| Compound | Space group | System | observed | Method | Result |
|---|---|---|---|---|---|
| CoPuF<sub>6</sub> | R-3, No. 148 | - | - | r2SCAN+U | field gradient Vzz (Co) 9.21 ×10²¹ V/m²; field gradient's asymmetry (Co) 0.00; quadrupole coupling size (Co) 93.6 MHz; highest NQR line (Co) 20.0 MHz; field gradient Vzz (F) 6.78 ×10²¹ V/m²; field gradient's asymmetry (F) 0.20 |
| MoP | P-6m2 | - | density = 7.34 g/cm³ (hexagonal, 298 K) | DFT-r2SCAN | density 7.31 g/cm³; energy above competing phases -114 meV/atom; cohesive energy 5.21 eV/atom; states at Fermi level 0.37 per eV per atom |
| Ni<sub>2</sub>Ti<sub>3</sub>V(PO<sub>4</sub>)<sub>6</sub> | P1, No. 1 | - | - | r2SCAN+U | field gradient Vzz (V) 7.00 ×10²¹ V/m²; field gradient's asymmetry (V) 0.96; quadrupole coupling size (V) 8.80 MHz; highest NQR line (V) 1.70 MHz |
| interface of NaNbO<sub>3</sub> with YSc<sub>0.25</sub>In<sub>0.75</sub>O<sub>3</sub> (substrate: NaNbO<sub>3</sub>(001)) | - | - | - | a dielectric-dependent hybrid + SOC | hole barrier from the first layer into the second -0.442 eV; calculated first layer's gap 3.531 eV; calculated second layer's gap 5.511 eV |
| BaPd<sub>2</sub>AuP | P4/nmm, No. 129 | - | - | DFT-r2SCAN | field gradient Vzz (Ba) -5.48 ×10²¹ V/m²; field gradient's asymmetry (Ba) 0.00; quadrupole coupling size (Ba) 31.2 MHz; highest NQR line (Ba) 15.6 MHz; field gradient Vzz (P) 7.11 ×10²¹ V/m²; field gradient's asymmetry (P) 0.00 |
| CBrN | R3m, No. 160 | - | - | HSE06+D3 | volume 24 Å³ per atom |
| Mn9Te8 | P1 | - | - | r2SCAN+rVV10 | mean Bader basin volume (Mn) 14.3 Å³; mean Bader basin volume (Te) 36.3 Å³ |
| GaAlSb<sub>2</sub> | I-42d, No. 122 | H interstitial defect, at the chemical potential limit most favorable to the defect | - | r2SCAN+rVV10 with HSE06 band edges | formation energy with Fermi level in mid gap 1.58 eV |